formula & space group & theory & remark & magnetic moment [μB/formula unit] \\
\hline
CsFeVSe$_{3}$ & No. 11 & DFT-r2SCAN & - & 2.0 \\
TiGaGe & Cmcm & DFT-r2SCAN & - & 0.00 \\
BaSrCaRuO$_{6}$ & No. 82 & DFT (LDA) & another spin order may be lower & 1.68 \\
TaRuCoAl & Pmmm & BEEF-vdW & another spin order may be lower & 0.74 \\
V$_{4}$IrNi$_{3}$ & No. 166 & DFT-PBEsol & another spin order may be lower & 1.15 \\
MnPO4 & Pnma & DFT-r2SCAN & other calculations of this phase find no net moment & 4.00 \\
As$_{2}$TeSe$_{2}$ & No. 62 & r2SCAN+rVV10 & - & 0.00 \\
BaCaSn & F-43m & DFT-r2SCAN & - & 0.00 \\